With OFR2, we obtain for SnCrRh2 (space group I4/mmm) a magnetic moment per atom of 0.0 μB per atom. Calculations on beta-Sr2SiO4 (space group P21/c) with r2SCAN+rVV10 yield a magnetic moment per atom of 0.0 μB per atom. With r2SCAN, we obtain for CoLaGe2 (space group Cmcm) a magnetic moment per atom of 0.0 μB per atom. With HSE06, we obtain for Al3Ir8CoTi4 (space group P4/mmm) (pressure: 8 GPa) a magnetic moment per atom of 0.2 μB per atom. Calculations on Al2Rh4FeHg (space group P4/mmm) with HSE06 yield a magnetic moment per atom of 0.6 μB per atom. Calculations on AuAsS (space group Pca21) with rev-vdW-DF2 yield a magnetic moment per atom of 0.0 μB per atom. With r2SCAN, we obtain for GaPt2Co5 (space group Amm2) a magnetic moment per atom of 1.2 μB per atom. With r2SCAN+rVV10, we obtain for CrCoSe4 (space group P2/m) a magnetic moment per atom of 0.4 μB per atom. Calculations on CrZnMg30O32 (space group P4/mmm) with r2SCAN+U yield a magnetic moment per atom of 0.1 μB per atom. Calculations on NdNi4In (space group F-43m) with PBEsol+SOC yield a magnetic moment per atom of 0.5 μB per atom. Calculations on Pu2PbKBr8 (space group P2/m) with r2SCAN+rVV10 yield a magnetic moment per atom of 0.9 μB per atom. Calculations on Na2Pa2HfSe6 (space group C2/m) with r2SCAN+rVV10 yield a magnetic moment per atom of 0.0 μB per atom.